Computed values

PBEsol+D3(BJ) gives the copper silver gallium selenide CuAgGa₂Se₄ (space group Aem2) (remark: doubtful: it includes the strain energy of another functional's geometry) an E − E(I-4 ordering) of 38.36 meV per atom.